Be₃(AsO₄)₂ [#15] by r2SCAN shifted to the HSE06 gap → refractive index at 589 nm (nearly perpendicular to the bc plane) 1.68, refractive index at 589 nm (along b) 1.69, refractive index at 589 nm (at 5° from c) 1.72
BiInSe₃ [#62] by r2SCAN shifted to the HSE06 gap with spin–orbit coupling → refractive index at 589 nm (along a) 4.24, refractive index at 589 nm (along b) 4.62, refractive index at 589 nm (along c) 4.48
Ba2SrThSe7 [Imm2] by r2SCAN+rVV10 shifted to the HSE06 gap → refractive index at 589 nm (along a) 2.75, refractive index at 589 nm (along b) 2.65, refractive index at 589 nm (along c) 2.64
Tl2CeUS4 [P2/m] by r2SCAN+rVV10 shifted to the HSE06 gap → refractive index at 589 nm (along a) 2.36, refractive index at 589 nm (along b) 2.85, refractive index at 589 nm (perpendicular to the ab plane) 2.89
Ag2NiGaF7 [Imma] by r2SCAN+U shifted to the HSE06 gap → refractive index at 589 nm (along a) 1.60, refractive index at 589 nm (along b) 1.59, refractive index at 589 nm (along c) 1.59
C₁₃H₉N₃O [#9] by r2SCAN+rVV10 shifted to the HSE06 gap → refractive index at 589 nm (at 32° from c) 1.56, refractive index at 589 nm (along b) 1.96, refractive index at 589 nm (at 32° from a) 3.91
RbNaPuBr₆ [#163] by r2SCAN+rVV10 shifted to the HSE06 gap → refractive index at 589 nm (across c) 1.88, refractive index at 589 nm (along c) 1.84
CuScOSe [#17] by r2SCAN shifted to the HSE06 gap → refractive index at 589 nm (along a) 2.71, refractive index at 589 nm (along b) 2.69, refractive index at 589 nm (along c) 2.68
BaY₂F₈ (BYF) [#123] by r2SCAN shifted to the HSE06 gap → refractive index at 589 nm (across c) 1.48, refractive index at 589 nm (along c) 1.49; vs expt.: BaY2F8 (monoclinic, C2/m): refractive index 1.51 (at 1000 nm, average over directions)
C18H20B2F6MnN12Sb [P-1] by r2SCAN+rVV10 shifted to the HSE06 gap → refractive index at 589 nm (at 39° from b) 1.63, refractive index at 589 nm (at 29° from a) 1.64, refractive index at 589 nm (at 30° from c) 1.76
Pa₃IBr₇ [#156] by r2SCAN+rVV10 shifted to the HSE06 gap → refractive index at 589 nm (across c) 1.89, refractive index at 589 nm (along c) 2.49
CoMn₂O₆ [#12] by r2SCAN+U+rVV10 shifted to the HSE06 gap → refractive index at 589 nm (at 37° from c) 2.34, refractive index at 589 nm (at 47° from a) 2.99, refractive index at 589 nm (along b) 3.00
FrPN₂ [#15] by r2SCAN shifted to the HSE06 gap → refractive index at 589 nm (along b) 1.83, refractive index at 589 nm (perpendicular to the bc plane) 1.84, refractive index at 589 nm (along c) 1.92
C34H22N2S6 [P-1] by r2SCAN+rVV10 shifted to the HSE06 gap → refractive index at 589 nm (at 32° from c) 0.79, refractive index at 589 nm (at 53° from a) 1.55, refractive index at 589 nm (at 36° from b) 2.50
CaNd₂Po₄ [#10] by r2SCAN+rVV10 shifted to the HSE06 gap → refractive index at 589 nm (nearly perpendicular to the bc plane) 3.84, refractive index at 589 nm (along b) 4.34, refractive index at 589 nm (at 10° from c) 4.66
KAuPuS3 [Cmcm] by r2SCAN+rVV10 shifted to the HSE06 gap → refractive index at 589 nm (along a) 3.43, refractive index at 589 nm (along b) 2.55, refractive index at 589 nm (along c) 3.13
KSrAsCl₆ [#149] by r2SCAN+rVV10 shifted to the HSE06 gap → refractive index at 589 nm (across c) 1.91, refractive index at 589 nm (along c) 1.89
InSnBr₂Cl [#44] by r2SCAN+rVV10 shifted to the HSE06 gap → refractive index at 589 nm (along a) 2.75, refractive index at 589 nm (along b) 2.69, refractive index at 589 nm (along c) 2.88
TlAcGeS₄ [#11] by r2SCAN+rVV10 shifted to the HSE06 gap → refractive index at 589 nm (at 39° from a) 2.49, refractive index at 589 nm (along b) 2.50, refractive index at 589 nm (at 22° from c) 2.57
CsLi₂P [#59] by r2SCAN+rVV10 shifted to the HSE06 gap → refractive index at 589 nm (along a) 2.51, refractive index at 589 nm (along b) 2.80, refractive index at 589 nm (along c) 2.82
YAg(CO3)2 [C2/c] by r2SCAN shifted to the HSE06 gap → refractive index at 589 nm (along b) 1.71, refractive index at 589 nm (at 6° from c) 1.76, refractive index at 589 nm (nearly perpendicular to the bc plane) 1.82
BaMnSiSe₄ [#11] by r2SCAN+rVV10 shifted to the HSE06 gap → refractive index at 589 nm (at 49° from a) 2.60, refractive index at 589 nm (at 33° from b) 2.62, refractive index at 589 nm (at 23° from c) 2.66
AcBr₃ (actinium(III) bromide) [#176] by r2SCAN+rVV10 shifted to the HSE06 gap → refractive index at 589 nm (across c) 1.99, refractive index at 589 nm (along c) 2.03
Nd3ReO7 [Cmcm] by r2SCAN shifted to the HSE06 gap → refractive index at 589 nm (along a) 1.80, refractive index at 589 nm (along b) 2.03, refractive index at 589 nm (along c) 2.47